DFT results

## PbGeB$_{2}$O$_{6}$ in R$\bar{3}$, rhombohedral
DFT-r2SCAN results
net moment: 0.00 μB/atom